HSEsol predicts that ZnTa2O6 (space group R3) has a volume of the conventional unit cell (hexagonal axes) of 320.8 Å³ and a number of atoms in the cell of 27.
r2SCAN predicts that ThIr3 (space group R-3m) has a volume of the conventional unit cell (hexagonal axes) of 658.1 Å³ and a number of atoms in the cell of 36.
r2SCAN gives PbMg2O4 (space group Pbam) a volume of the conventional unit cell (Z = 2) of 160.2 Å³ and a volume per atom of 11.44 Å³.
r2SCAN predicts that Au4Zn3Al (space group R-3m) has a volume of the conventional unit cell (hexagonal axes) of 376.6 Å³ and a number of atoms in the cell of 24.
PET-OMAD-S (machine-learned potential) predicts that AgAuZnCl4 (space group I-4) has a volume of the conventional unit cell (Z = 2) of 345.5 Å³ and a volume per atom of 24.68 Å³.
r2SCAN predicts that Ti7W8 (space group P42/mnm) has a volume of the conventional unit cell of 491.7 Å³, a number of atoms in the cell of 30 and a volume per atom of 16.39 Å³.
r2SCAN+rVV10 gives Ca4GdCdTh3Br23 (space group Pm) a volume of the conventional unit cell of 923.2 Å³ and a number of formula units Z of 1.
MACE-MPA-0 (machine-learned potential) gives Fe4Co5 (space group I4/mmm) a volume of the conventional unit cell of 206.3 Å³ and a number of atoms in the cell of 18.
r2SCAN gives Hf3RhCu2 (space group P4/mmm) a volume of the conventional unit cell (Z = 1) of 101.2 Å³ and a volume per atom of 16.87 Å³.
GFN1-xTB (tight binding) predicts that TiWS3Se (space group P3m1) (remark: doubtful: it relaxed to a cell whose proportions differ from the given one's by over 8%) has a volume of the conventional unit cell (Z = 2) of 207.2 Å³ and a volume per atom of 17.27 Å³.
rVV10 gives W5B21 (space group P63/m) a volume of the conventional unit cell (Z = 2) of 450.3 Å³.
r2SCAN gives ScPtGe (space group P63/mmc) a volume of the conventional unit cell (Z = 4) of 207.6 Å³ and a volume per atom of 17.30 Å³.
PBEsol predicts that Mn2GaSi (space group P4/mmm) has a volume of the conventional unit cell (4 atoms) of 47.67 Å³ and a volume per atom of 11.92 Å³.
GFN1-xTB (tight binding) gives CuPt-type InAlP2 a volume of the conventional unit cell (hexagonal axes) of 285.5 Å³ and a number of formula units Z of 3.
r2SCAN predicts that Al3GaN2As2 (space group Cmm2) has a volume of the conventional unit cell (16 atoms) of 253.6 Å³.
HSEsol predicts that InAl7N5P3 (space group Pm) has a volume of the conventional unit cell of 224.5 Å³, a number of atoms in the cell of 16 and a volume per atom of 14.03 Å³.
r2SCAN predicts that 2H-LiTaS2 (space group P63/mmc) has a volume of the conventional unit cell (Z = 2) of 125.9 Å³.
PBEsol gives Sc2InYN4 (space group Cmmm) a volume of the conventional unit cell (Z = 2) of 197.5 Å³.
r2SCANh gives Y27AsN26 (space group Fm-3m) a volume of the conventional unit cell (216 atoms) of 3234 Å³.
PET-OMat-S (machine-learned potential) predicts that SrAgTeBr (space group P4/nmm) has a volume of the conventional unit cell of 231.3 Å³ and a number of formula units Z of 2.
PET-OMat-S (machine-learned potential) gives Cu5Fe (space group Cmmm) a volume of the conventional unit cell of 142.5 Å³, a number of formula units Z of 2 and a volume per atom of 11.88 Å³.
r2SCAN+rVV10 predicts that CuPt-ordered Ga2AsP has a volume of the conventional unit cell (hexagonal axes) of 255.1 Å³ and a number of formula units Z of 3.
r2SCAN gives Sc4C3 (space group I-43d) a volume of the conventional unit cell (28 atoms) of 373.8 Å³.
r2SCAN gives HfMoGa (space group Imma) a volume of the conventional unit cell of 206.9 Å³ and a number of formula units Z of 4.
r2SCAN+rVV10 predicts that AuIn2AlAs2Te2 (space group P-4m2) has a volume of the conventional unit cell (8 atoms) of 230.8 Å³.
SevenNet-l3i5 (machine-learned potential) predicts that PbSrTiZrO6 (space group F-43m) has a volume of the conventional unit cell of 541.7 Å³ and a number of formula units Z of 4.
PBE gives InPS2 (space group P-6m2) a volume of the conventional unit cell (4 atoms) of 85.64 Å³.
PBE gives HfTiO4 (space group P-4m2) a volume of the conventional unit cell of 64.47 Å³ and a number of atoms in the cell of 6.
PBEsol gives Ru (space group Fm-3m) a volume of the conventional unit cell (4 atoms) of 53.51 Å³.
LDA predicts that Sn5Ge2Si3 (space group Imm2) has a volume of the conventional unit cell of 524.8 Å³, a number of atoms in the cell of 20 and a volume per atom of 26.24 Å³.
PET-OMAD-S (machine-learned potential) predicts that Y6AlC2Pb (space group P4/mmm) has a volume of the conventional unit cell (10 atoms) of 227.9 Å³.
r2SCAN predicts that CsBrF2 (space group R-3m) has a volume of the conventional unit cell (hexagonal axes) of 371.7 Å³ and a number of atoms in the cell of 12.